Computed values

The calcium interstitial (Caᵢ) in O₆₂.₅Al₂₅Hf₁₂.₅ glass (mean value for the sites sampled) was studied in DFT-HSE06 (remark: this method failed its lab check; a learned potential made the glass; only 2 of 6 sites gave a value), where its Anderson effective correlation energy U for the +1 charge state equals -0.08 eV.
The magnesium interstitial (Mgᵢ) in Si₄₀N₄₀O₂₀ glass (mean value for the sites sampled) was studied in DFT-HSE06 (remark: this method failed its lab check in oxides; a learned potential made the glass; only 2 of 6 sites gave a value), where its Anderson effective correlation energy U for the +1 charge state equals 0.55 eV.
Within DFT-HSE06, the copper interstitial (Cuᵢ) in O₇₅W₂₅ glass (mean value for the sites sampled) (remark: this method failed its lab check; a learned potential made the glass; only 2 of 6 sites gave a value) is found to have an Anderson effective correlation energy U for the +2 charge state of 1.85 eV.
Substitutional phosphorus on the zirconium site (PZr) in O₆₆.₆₇Zr₃₃.₃₃ glass (mean value for the sites sampled) was studied in DFT-HSE06 (remark: this method failed its lab check; a learned potential made the glass), where its Anderson effective correlation energy U for the 0 charge state equals -1.72 eV.